Calculated properties

TiW (Cmmm); r2SCAN; volume of the unit cell (Z = 2) 64.01 Å³
Ti5Cu (Fd-3m); LDA; volume of the unit cell 1476 Å³; number of formula units Z 16; volume per atom 15.38 Å³
CsRhS2 (R3m); HSE06; volume of the unit cell (hexagonal axes, 12 atoms) 267.1 Å³
InGaAu2S6 (P1); PBEsol; volume of the unit cell 219.7 Å³; number of formula units Z 1
SrMg3SiN4 (I41/a); LAK; volume of the unit cell 1807 Å³; number of atoms in the cell 144
tetragonal zircon bismuth vanadium tetraoxide; vdW-DF2; volume of the unit cell (24 atoms) 370.1 Å³
LiSr2Mg7P2 (P4/nmm); PBEsol; volume of the unit cell (24 atoms) 536.2 Å³; volume per atom 22.34 Å³
AlB2-type scandium diboride; WC; volume of the unit cell 29.52 Å³; number of formula units Z 1
CdAg (R-3m); LDA; volume of the unit cell (hexagonal axes) 105.2 Å³; number of atoms in the cell 6
ScAs3Se6 (R3m); r2SCAN+D3(BJ); volume of the unit cell (hexagonal axes, 30 atoms) 693.7 Å³
Sc2Rh4TlAl (P4/mmm); r2SCAN; volume of the unit cell (Z = 1) 126.3 Å³
alpha-dimagnesium diphosphate; r2SCAN; volume of the unit cell (44 atoms) 478.7 Å³
MgSiN2 (P3m1); PBE; volume of the unit cell 44.38 Å³; number of atoms in the cell 4
Ca2LiGa3Al4 (P-4m2); PET-OMat-S (machine-learned potential); volume of the unit cell (Z = 1) 203.4 Å³; volume per atom 20.34 Å³
YInN2 (R-3m); PBE; volume of the unit cell (hexagonal axes, Z = 6) 332.6 Å³
Na3YPu2S6 (C2/m); r2SCAN; volume of the unit cell 563.5 Å³; number of atoms in the cell 24
Ta4Pt (I4/m); HSE06; volume of the unit cell 173.7 Å³; number of formula units Z 2; volume per atom 17.37 Å³
LiAuS2 (C2/m); r2SCAN; volume of the unit cell 154.0 Å³; number of atoms in the cell 8
PrAuIn (P-62m); r2SCAN; volume of the unit cell 222.7 Å³; number of atoms in the cell 9; volume per atom 24.74 Å³
WMoS4 (R3m); PBE+D3(BJ); volume of the unit cell (hexagonal axes) 310.9 Å³; number of formula units Z 3; volume per atom 17.27 Å³
VMoIrAu (Pmmm); WC; volume of the unit cell (4 atoms) 58.51 Å³
Sc3Pt2Sn3 (P63/mcm); r2SCAN; volume of the unit cell (16 atoms) 325.0 Å³
LiAgSe (P4/mmm); r2SCAN+D4; volume of the unit cell 233.6 Å³; number of formula units Z 4
KMnS2 (C2/c); r2SCAN; volume of the unit cell (16 atoms) 431.0 Å³; volume per atom 26.94 Å³